{"compound": "KIF", "space_group": "I4/mmm", "method": "r2SCAN+rVV10 shifted to the HSE06 gap", "computed onset above band gap [eV]": 0.61, "onset of direct absorption at 10 per μm [eV]": 4.37, "direct absorption at 589 nm [per μm]": 0.00, "efficiency of an ideal solar cell 0.5 μm thick by direct absorption [%]": 4.0}
{"compound": "triclinic Cu2C4N2H4SI2", "space_group": "#2", "method": "r2SCAN+rVV10 shifted to the HSE06 gap", "computed onset above band gap [eV]": 0.11, "onset of direct absorption at 10 per μm [eV]": 2.28, "direct absorption at 589 nm [per μm]": 1.2, "efficiency of an ideal solar cell 0.5 μm thick by direct absorption [%]": 20.2}
{"compound": "orthorhombic CsLa2CuSeS3", "space_group": "#63", "method": "r2SCAN+rVV10 shifted to the HSE06 gap", "computed onset above band gap [eV]": 1.29, "onset of direct absorption at 10 per μm [eV]": 3.35, "direct absorption at 589 nm [per μm]": 0.59, "efficiency of an ideal solar cell 0.5 μm thick by direct absorption [%]": 9.8}
{"compound": "Mn2O3", "space_group": "R-3", "method": "r2SCAN+U shifted to the HSE06 gap", "computed onset above band gap [eV]": 0.10, "onset of direct absorption at 10 per μm [eV]": 1.93, "direct absorption at 589 nm [per μm]": 25, "efficiency of an ideal solar cell 0.5 μm thick by direct absorption [%]": 30.0}
{"compound": "monoclinic calcium chromate(V) (Ca3Cr2O8)", "space_group": "#5", "method": "r2SCAN+U shifted to the HSE06 gap", "computed onset above band gap [eV]": 0.02, "onset of direct absorption at 10 per μm [eV]": 2.36, "direct absorption at 589 nm [per μm]": 0.00, "efficiency of an ideal solar cell 0.5 μm thick by direct absorption [%]": 11.2}
{"compound": "RbInSnAs2", "space_group": "C2/m", "method": "r2SCAN+rVV10 shifted to the HSE06 gap", "computed onset above band gap [eV]": 0.17, "direct absorption at 589 nm [per μm]": 45, "efficiency of an ideal solar cell 0.5 μm thick by direct absorption [%]": 11.0}
{"compound": "orthorhombic BaSc2Se4", "space_group": "#63", "method": "r2SCAN+rVV10 shifted to the HSE06 gap", "computed onset above band gap [eV]": 0.64, "onset of direct absorption at 10 per μm [eV]": 2.94, "direct absorption at 589 nm [per μm]": 2.0, "efficiency of an ideal solar cell 0.5 μm thick by direct absorption [%]": 14.2}
{"compound": "rhombohedral CsRb2Au3P2", "space_group": "#166", "method": "r2SCAN+rVV10 shifted to the HSE06 gap", "computed onset above band gap [eV]": 0.16, "onset of direct absorption at 10 per μm [eV]": 2.46, "direct absorption at 589 nm [per μm]": 1.1, "efficiency of an ideal solar cell 0.5 μm thick by direct absorption [%]": 21.7}
{"compound": "monoclinic AgBi2S3Cl", "space_group": "#11", "method": "r2SCAN shifted to the HSE06 gap+SOC", "computed onset above band gap [eV]": 0.23, "onset of direct absorption at 10 per μm [eV]": 1.97, "direct absorption at 589 nm [per μm]": 18, "efficiency of an ideal solar cell 0.5 μm thick by direct absorption [%]": 25.5}
{"compound": "monoclinic FrUI6", "space_group": "#5", "method": "r2SCAN+U shifted to the HSE06 gap", "computed onset above band gap [eV]": 0.05, "onset of direct absorption at 10 per μm [eV]": 2.03, "direct absorption at 589 nm [per μm]": 12, "efficiency of an ideal solar cell 0.5 μm thick by direct absorption [%]": 26.4}
{"compound": "NaLiNpSe3", "space_group": "P21/m", "method": "r2SCAN+rVV10 shifted to the HSE06 gap", "computed onset above band gap [eV]": 0.15, "onset of direct absorption at 10 per μm [eV]": 2.29, "direct absorption at 589 nm [per μm]": 2.2, "efficiency of an ideal solar cell 0.5 μm thick by direct absorption [%]": 18.9}
{"compound": "monoclinic K2MoI4Cl2", "space_group": "#12", "method": "r2SCAN+U+rVV10 shifted to the HSE06 gap", "computed onset above band gap [eV]": 0.18, "onset of direct absorption at 10 per μm [eV]": 1.48, "direct absorption at 589 nm [per μm]": 5.3, "efficiency of an ideal solar cell 0.5 μm thick by direct absorption [%]": 22.4}
{"compound": "orthorhombic SnGe2Te2Se", "space_group": "#36", "method": "r2SCAN+rVV10 shifted to the HSE06 gap", "computed onset above band gap [eV]": 0.63, "onset of direct absorption at 10 per μm [eV]": 1.68, "efficiency of an ideal solar cell 0.5 μm thick by direct absorption [%]": 17.9}
{"compound": "Ca2AgScSe4", "space_group": "P2/m", "method": "r2SCAN shifted to the HSE06 gap", "computed onset above band gap [eV]": 1.10, "onset of direct absorption at 10 per μm [eV]": 2.65, "direct absorption at 589 nm [per μm]": 0.25, "efficiency of an ideal solar cell 0.5 μm thick by direct absorption [%]": 10.4}
{"compound": "Rb2GeP2", "space_group": "Ibam", "method": "r2SCAN+rVV10 shifted to the HSE06 gap", "computed onset above band gap [eV]": 0.43, "onset of direct absorption at 10 per μm [eV]": 2.56, "direct absorption at 589 nm [per μm]": 0.00, "efficiency of an ideal solar cell 0.5 μm thick by direct absorption [%]": 12.5}
{"compound": "monoclinic Ag2MgMnO4", "space_group": "#10", "method": "r2SCAN+U shifted to the HSE06 gap", "computed onset above band gap [eV]": 0.56, "onset of direct absorption at 10 per μm [eV]": 2.36, "direct absorption at 589 nm [per μm]": 0.00, "efficiency of an ideal solar cell 0.5 μm thick by direct absorption [%]": 12.2}
{"compound": "tetragonal Ca4Bi2Te", "space_group": "#122", "method": "r2SCAN shifted to the HSE06 gap+SOC", "computed onset above band gap [eV]": 0.13, "onset of direct absorption at 10 per μm [eV]": 1.73, "direct absorption at 589 nm [per μm]": 25, "efficiency of an ideal solar cell 0.5 μm thick by direct absorption [%]": 29.8}
{"compound": "triclinic Co3O2F4", "space_group": "#2", "method": "r2SCAN+U shifted to the HSE06 gap", "computed onset above band gap [eV]": 0.03, "onset of direct absorption at 10 per μm [eV]": 2.68, "efficiency of an ideal solar cell 0.5 μm thick by direct absorption [%]": 20.7}
{"compound": "trigonal RaMgBiH", "space_group": "#156", "method": "r2SCAN shifted to the HSE06 gap+SOC", "computed onset above band gap [eV]": 0.25, "onset of direct absorption at 10 per μm [eV]": 2.15, "direct absorption at 589 nm [per μm]": 9.1, "efficiency of an ideal solar cell 0.5 μm thick by direct absorption [%]": 23.0}
{"compound": "Cs4CdSb2", "space_group": "R-3m", "method": "r2SCAN+rVV10 shifted to the HSE06 gap", "computed onset above band gap [eV]": 0.62, "onset of direct absorption at 10 per μm [eV]": 2.30, "direct absorption at 589 nm [per μm]": 1.7, "efficiency of an ideal solar cell 0.5 μm thick by direct absorption [%]": 14.7}
{"compound": "orthorhombic SrAgScSe2S", "space_group": "#63", "method": "r2SCAN shifted to the HSE06 gap", "computed onset above band gap [eV]": 0.38, "onset of direct absorption at 10 per μm [eV]": 3.09, "direct absorption at 589 nm [per μm]": 0.00, "efficiency of an ideal solar cell 0.5 μm thick by direct absorption [%]": 13.2}
{"compound": "tetragonal Li2Ti2CoRhSi2", "space_group": "#115", "method": "r2SCAN shifted to the HSE06 gap", "computed onset above band gap [eV]": 0.48, "onset of direct absorption at 10 per μm [eV]": 2.22, "direct absorption at 589 nm [per μm]": 1.3, "efficiency of an ideal solar cell 0.5 μm thick by direct absorption [%]": 15.1}
{"compound": "monoclinic Rb2LiNpS4", "space_group": "#10", "method": "r2SCAN+rVV10 shifted to the HSE06 gap", "computed onset above band gap [eV]": 0.18, "onset of direct absorption at 10 per μm [eV]": 2.08, "efficiency of an ideal solar cell 0.5 μm thick by direct absorption [%]": 22.6}
{"compound": "BaLaAuSe3", "space_group": "P21/m", "method": "r2SCAN+rVV10 shifted to the HSE06 gap", "computed onset above band gap [eV]": 0.13, "onset of direct absorption at 10 per μm [eV]": 3.03, "direct absorption at 589 nm [per μm]": 4.5, "efficiency of an ideal solar cell 0.5 μm thick by direct absorption [%]": 26.1}